At the r2SCAN+rVV10 level, CLa3Te2 (C2/c, No. 15) shows a mean atomic volume of 29.7 Å³ per atom.
At the r2SCAN meta-GGA level, PmSn3U (P-1, No. 2) (remark: 4f moments left out; the magnetic order is undecided) shows a magnetization M of 0.66 Bohr magnetons per atom.
According to r2SCAN+rVV10, GdIrIn (P-62m) has a theoretical density of 12.09 g/cm^3, an energy above the lowest-energy combination of other phases of -7 meV per atom, a cohesive energy of 5.60 eV per atom and an electronic density of states at the Fermi level N(E_F) of 0.65 per eV per atom.
According to r2SCAN meta-GGA, CrO4Tl2 (C2/m, No. 12) has a ΔE_f of -1.54 eV per atom. Measurements on CrO4Tl2 (orthorhombic, Pnma) find a formation enthalpy of -1.42 eV/atom (298 K).
According to r2SCAN + spin-orbit coupling, BaCuSb (P63/mmc) (remark: The undoped crystal's own electrons and holes change the coefficient by 10 μV/K or more up to 10²⁰ per cm³ at 300 K, up to 10²⁰ at 600 K and up to 10²⁰ at 900 K, and the second set's often at heavier doping and lower temperature too. Those values, of which some even have their sign reversed, hang on the overlap, and on giving electrons and holes the same relaxation time. r2SCAN can close a real gap. HSE06 gives these bands no gap) has an undoped Seebeck coefficient α at 300 K (scattering rate ∝ DOS) of 56 μV K⁻¹, an undoped Seebeck coefficient α at 600 K (scattering rate ∝ DOS) of 66 μV K⁻¹ and an undoped Seebeck coefficient α at 900 K (scattering rate ∝ DOS) of 63 μV K⁻¹.
According to HSE06 hybrid DFT, Ni5Pd (P4/mmm, No. 123) has a theoretical band-gap energy of 0.00 eV.
At the r2SCAN meta-GGA level, N3PSi (Cc, No. 9) shows an electron–LO-phonon coupling constant α_e of 1.26, an electron-polaron binding energy E_b of 151 meV, an electron effective mass including polaronic renormalisation of 0.87 m_0, a dimensionless Fröhlich hole–phonon coupling constant of 2.33, a polaronic binding energy of a hole of 275 meV and a hole polaron effective mass of 3.7 m_0.
According to optB86b-vdW, Hf2Mo (Cmcm, No. 63) (+1% uniaxial strain along [010]) has a theoretical band-gap energy of 0.00 eV.